Within HSE, holes in Mg1 Sn1 Tm1 (space group I4/mmm, no. 139) is found to have a max. power factor/τ (T = 300 K) of 0.052 ×10¹⁰ W/(m K² s), a max. power factor/τ (T = 600 K) of 0.015 ×10¹⁰ W/(m K² s) and a max. power factor/τ (T = 900 K) of 0.039 ×10¹⁰ W/(m K² s).
Al2 As1 P1 (space group P-4m2, no. 115) (uniaxial strain ε = +2.4% along [001]) was studied in PET-MAD-S 1.6 (machine-learned potential), where its E_strain equals 3.175 meV per atom and its uniaxial stress (+ tensile, − compressive) equals 1.978 GPa.
Within r²SCAN, Br2 Cl4 Cs1 In1 Mg1 (space group C2, no. 5) is found to have an effective mass of electrons of 0.82 m_e.
Cs3 Nb1 O4 (space group Imm2, no. 44) (+0.75% (001) biaxial strain) was studied in HSE, where its cell length a equals 6.706 Å, its b equals 9.230 Å, its lattice parameter c equals 7.034 Å, its ρ equals 4.238 g cm⁻³, its mean nearest-neighbor separation equals 2.211 Å and its shortest Cs–X distance (X in the first shell) equals 2.789 Å.